1. CuPdRh2Sc4 in No. 166: DFT (r2SCAN) unscreened Drude plasma frequency ħω_p 4.93 eV, lowest plasmon energy 12.13 eV, −ε′/ε″ (633 nm) 0.39, solar-weighted absorptance of an optically thick sample 39 %, light transmittance τ_v of a 10 nm layer 47 %, width of the photon-energy range with hyperbolic dispersion 0.00 eV
2. Sc2Ni2Ga in C2/c: DFT (r2SCAN) unscreened Drude plasma frequency ħω_p 3.24 eV, unscreened plasma energy (minimum over polarisation directions) 2.43 eV, lowest plasmon energy 14.06 eV, −ε′/ε″ (633 nm) 0.16, solar-weighted absorptance of an optically thick sample 40 %, light transmittance τ_v of a 10 nm layer 27 %
3. Al6ZnAg12 in No. 148: DFT (r2SCAN) unscreened Drude plasma frequency ħω_p 5.73 eV, unscreened plasma energy (minimum over polarisation directions) 5.45 eV, lowest plasmon energy 9.30 eV, −ε′/ε″ (633 nm) 0.97, solar-weighted absorptance of an optically thick sample 23 %, light transmittance τ_v of a 10 nm layer 23 %
4. In4Ag5Sr2 in No. 69: DFT (r2SCAN) unscreened Drude plasma frequency ħω_p 3.62 eV, unscreened plasma energy (minimum over polarisation directions) 3.39 eV, lowest plasmon energy 8.82 eV, −ε′/ε″ (633 nm) 0.48, solar-weighted absorptance of an optically thick sample 35 %, light transmittance τ_v of a 10 nm layer 25 %
5. InIrCu2 in No. 123: DFT (r2SCAN) unscreened Drude plasma frequency ħω_p 5.40 eV, unscreened plasma energy (minimum over polarisation directions) 3.85 eV, lowest plasmon energy 14.68 eV, −ε′/ε″ (633 nm) 0.24, solar-weighted absorptance of an optically thick sample 39 %, light transmittance τ_v of a 10 nm layer 29 %
6. CuSrS2 in No. 129: DFT (r2SCAN) unscreened Drude plasma frequency ħω_p 3.47 eV, unscreened plasma energy (minimum over polarisation directions) 0.79 eV, lowest plasmon energy 15.92 eV, solar-weighted absorptance of an optically thick sample 68 %, light transmittance τ_v of a 10 nm layer 83 %, width of the photon-energy range with hyperbolic dispersion 0.94 eV
7. Au3VTi4 in No. 123: DFT (r2SCAN) unscreened Drude plasma frequency ħω_p 3.88 eV, unscreened plasma energy (minimum over polarisation directions) 2.35 eV, lowest plasmon energy 11.89 eV, −ε′/ε″ (633 nm) 0.13, solar-weighted absorptance of an optically thick sample 40 %, light transmittance τ_v of a 10 nm layer 27 %
8. Au2LaCa2 in No. 59: DFT (r2SCAN) unscreened Drude plasma frequency ħω_p 2.85 eV, unscreened plasma energy (minimum over polarisation directions) 2.05 eV, lowest plasmon energy 10.86 eV, −ε′/ε″ (633 nm) 0.76, solar-weighted absorptance of an optically thick sample 38 %, light transmittance τ_v of a 10 nm layer 46 %
9. ScY3La4Se8 in No. 166: r²SCAN+rVV10 unscreened Drude plasma frequency ħω_p 5.02 eV, unscreened plasma energy (minimum over polarisation directions) 4.93 eV, lowest plasmon energy 11.62 eV, −ε′/ε″ (633 nm) 0.90, solar-weighted absorptance of an optically thick sample 39 %, light transmittance τ_v of a 10 nm layer 72 %
10. Al2Zn2Li5 in No. 164: DFT (r2SCAN) unscreened Drude plasma frequency ħω_p 6.07 eV, unscreened plasma energy (minimum over polarisation directions) 5.35 eV, lowest plasmon energy 12.34 eV, −ε′/ε″ (633 nm) 0.87, solar-weighted absorptance of an optically thick sample 34 %, light transmittance τ_v of a 10 nm layer 52 %
11. AuNb2Ti in No. 99: DFT (r2SCAN) unscreened Drude plasma frequency ħω_p 4.41 eV, unscreened plasma energy (minimum over polarisation directions) 4.11 eV, lowest plasmon energy 12.51 eV, −ε′/ε″ (633 nm) 0.20, solar-weighted absorptance of an optically thick sample 36 %, light transmittance τ_v of a 10 nm layer 20 %
12. Pt6MnZr in No. 123: DFT (r2SCAN) unscreened Drude plasma frequency ħω_p 4.56 eV, unscreened plasma energy (minimum over polarisation directions) 4.00 eV, solar-weighted absorptance of an optically thick sample 41 %, light transmittance τ_v of a 10 nm layer 13 %, width of the photon-energy range with hyperbolic dispersion 0.00 eV, interband ε_2 averaged over 800–2500 nm 29
13. In2Pd2SrBa in No. 164: DFT (r2SCAN) unscreened Drude plasma frequency ħω_p 4.48 eV, unscreened plasma energy (minimum over polarisation directions) 2.56 eV, lowest plasmon energy 9.57 eV, −ε′/ε″ (633 nm) 1.2, solar-weighted absorptance of an optically thick sample 35 %, light transmittance τ_v of a 10 nm layer 54 %
14. YPb2 in Cmcm: DFT (r2SCAN) unscreened Drude plasma frequency ħω_p 5.28 eV, unscreened plasma energy (minimum over polarisation directions) 4.40 eV, lowest plasmon energy 13.50 eV, −ε′/ε″ (633 nm) 0.40, solar-weighted absorptance of an optically thick sample 34 %, light transmittance τ_v of a 10 nm layer 25 %
15. Ir5RuW2 in No. 38: DFT (r2SCAN) unscreened Drude plasma frequency ħω_p 4.87 eV, unscreened plasma energy (minimum over polarisation directions) 4.65 eV, solar-weighted absorptance of an optically thick sample 40 %, light transmittance τ_v of a 10 nm layer 11 %, width of the photon-energy range with hyperbolic dispersion 0.00 eV, interband ε_2 averaged over 800–2500 nm 35
16. Al4Au3Ca2Ge2 in No. 65: DFT (r2SCAN) unscreened Drude plasma frequency ħω_p 5.12 eV, unscreened plasma energy (minimum over polarisation directions) 3.65 eV, lowest plasmon energy 14.16 eV, −ε′/ε″ (633 nm) 0.28, solar-weighted absorptance of an optically thick sample 40 %, light transmittance τ_v of a 10 nm layer 42 %